Computed values

According to DFT (r2SCAN), hexagonal chromium disilicide has a Cr phonon band center of 307 cm^-1 and a Si phonon band center of 347 cm^-1. According to DFT (r2SCAN), BaCaAg$_2$P$_2$ (P$\bar{3}$m1, trigonal) has a Ba phonon band center of 87 cm^-1, a Ca phonon band center of 158 cm^-1, an Ag phonon band center of 95 cm^-1 and a P phonon band center of 212 cm^-1. According to DFT (r2SCAN), SrPd$_2$Ge$_2$ (I4/mmm, tetragonal) has a Sr phonon band center of 112 cm^-1, a Pd phonon band center of 104 cm^-1 and a Ge phonon band center of 153 cm^-1. At the DFT (r2SCAN) level, Sr$_6$AlIr$_2$O$_{12}$ (C2/m, monoclinic) shows an average phonon frequency ⟨ω⟩ of 299 cm^-1, a Debye temperature θ$_D$ from the average phonon frequency of 573 K, a maximum phonon gap of 21 cm^-1, a ZPVE of 55.6 meV atom⁻¹ and an isochoric specific heat capacity (298 K) of 0.381 J g⁻¹ K⁻¹.